DFT results

a-Al₂O₃/crystalline HfWN₂ interface, with 4.5 interfacial O atoms per nm² by r²SCAN (remark: a learned potential made the glass) -> Φm,vac (separated metal slab) 5.610 eV
a-HfO₂/Hf₃W interface by r²SCAN (remark: a learned potential made the glass) -> Φm,vac (separated metal slab) 3.527 eV, unrelaxed interfacial separation energy per unit area 3.468 J m-2
Ag3In on amorphous HfSiO4 by r²SCAN (remark: a learned potential made the glass) -> Φm,vac (separated metal slab) 4.090 eV, unrelaxed interfacial separation energy per unit area 0.266 J m-2
a-HfSiO₄/Ir₃Zn interface by r²SCAN (remark: a learned potential made the glass) -> Φm,vac (separated metal slab) 4.467 eV, unrelaxed interfacial separation energy per unit area 0.880 J m-2
crystalline PdTc on amorphous Al2O3 with 2 O/nm² between them by r²SCAN (remark: a learned potential made the glass) -> Φm,vac (separated metal slab) 5.371 eV, unrelaxed interfacial separation energy per unit area 1.742 J m-2
a-HfO₂/largely disordered AlMg interface, with 2 interfacial O atoms per nm² by r²SCAN (remark: a learned potential made the glass) -> Φm,vac (separated metal slab) 3.657 eV, unrelaxed interfacial separation energy per unit area 2.893 J m-2
a-ZrO₂/Hf₃W interface by r²SCAN (remark: a learned potential made the glass) -> Φm,vac (separated metal slab) 3.556 eV, unrelaxed interfacial separation energy per unit area 4.174 J m-2
a-Al₂O₃/crystalline Hf₃MoN₄ interface by r²SCAN (remark: a learned potential made the glass) -> Φm,vac (separated metal slab) 4.470 eV, unrelaxed interfacial separation energy per unit area 1.091 J m-2
crystalline MoAlN2 on amorphous HfO2 with 4.5 O/nm² between them by r²SCAN (remark: a learned potential made the glass) -> Φm,vac (separated metal slab) 5.788 eV